When Ba3Sr3PuO8 in No. 166 is calculated with r²SCAN, the formation energy is -3.0 eV per atom. We ran r²SCAN on Ce5P4S in No. 71 and found that its formation energy is -1.9 eV per atom. When YGaGe2 in No. 123 is calculated with HSE, the formation energy is -0.5 eV per atom. We ran r²SCAN on Rb2CuPu3O12 in No. 2 and found that its formation energy is -2.2 eV per atom. When Sb4As3 in No. 166 is calculated with r2SCAN+D4, the formation energy is 0.0 eV per atom. We ran r²SCAN on Co2PdRhSe6 in No. 146 and found that its formation energy is -0.3 eV per atom. When Y4GeSeS2 in No. 10 is calculated with r²SCAN, the formation energy is -2.0 eV per atom. We ran r²SCAN on Gd4Te7 in No. 111 and found that its formation energy is -1.5 eV per atom. When Y3Pd3Al8 in No. 12 is calculated with r²SCAN, the formation energy is -0.7 eV per atom. When LaN (Fm-3m) is measured, the formation enthalpy is -303 kJ/mol (298 K). When rock-salt LaN in No. 225 is calculated with PBE0, the formation energy is -1.4 eV per atom. We ran r2SCAN+rVV10 on C14H16CuN6S2 in No. 36 and found that its formation energy is 0.0 eV per atom. When Cs2PdBrCl3 in No. 38 is calculated with r2SCAN+rVV10, the formation energy is -1.6 eV per atom.